According to r2SCAN, Ta2Ru3Pt2 [C2/m] has an energy above hull of 101 meV/atom, a cohesive energy of 7.05 eV/atom, a states at Fermi level of 0.66 per eV per atom, an unenhanced Sommerfeld coefficient of 10.92 mJ/(mol K²), a density of 16.59 g/cm³ and a formation energy with spin-orbit coupling of -0.453 eV/atom.
According to r2SCAN, La2CuGe2 [C2/m] has an energy above hull of 46 meV/atom, a cohesive energy of 4.69 eV/atom, a states at Fermi level of 0.23 per eV per atom, an unenhanced Sommerfeld coefficient of 2.70 mJ/(mol K²) and a density of 6.76 g/cm³.
At the r2SCAN level, Ce5P4S [Immm] shows an energy above hull of 3 meV/atom, a cohesive energy of 5.55 eV/atom, a states at Fermi level of 0.52 per eV per atom, an unenhanced Sommerfeld coefficient of 12.2 mJ/(mol K²) and a density of 5.48 g/cm³.
When YPb3 (Pm-3m) is measured, the formation enthalpy is -112.1 kJ/mol (direct isoperibol calorimetry). At the r2SCAN level, YPb3 [Pm-3m] shows an energy above hull of 17 meV/atom, a cohesive energy of 3.51 eV/atom, a states at Fermi level of 0.66 per eV per atom, an unenhanced Sommerfeld coefficient of 6.20 mJ/(mol K²), a density of 10.28 g/cm³ and a formation energy with spin-orbit coupling of -0.392 eV/atom.
According to r2SCAN+rVV10, Sr4Ag3Bi8 [P-4m2] has an energy above hull of 103 meV/atom, a cohesive energy of 2.99 eV/atom, a states at Fermi level of 0.57 per eV per atom, an unenhanced Sommerfeld coefficient of 20.2 mJ/(mol K²), a density of 8.55 g/cm³ and a formation energy with spin-orbit coupling of -0.510 eV/atom.
According to r2SCAN, PdCuAu4 [C2/m] has an energy above hull of 43 meV/atom, a cohesive energy of 3.65 eV/atom, a states at Fermi level of 0.27 per eV per atom, an unenhanced Sommerfeld coefficient of 3.84 mJ/(mol K²), a density of 16.26 g/cm³ and a formation energy with spin-orbit coupling of -0.048 eV/atom.
According to r2SCAN, CePtH [Cmcm] has an energy above hull of 41 meV/atom, a cohesive energy of 4.90 eV/atom, a states at Fermi level of 0.73 per eV per atom, an unenhanced Sommerfeld coefficient of 5.13 mJ/(mol K²), a density of 11.12 g/cm³ and a formation energy with spin-orbit coupling of -0.870 eV/atom.
According to r2SCAN, CoAl2Si2 [C2/m] has an energy above hull of 75 meV/atom, a cohesive energy of 4.46 eV/atom, a states at Fermi level of 0.26 per eV per atom, an unenhanced Sommerfeld coefficient of 3.10 mJ/(mol K²) and a density of 4.03 g/cm³.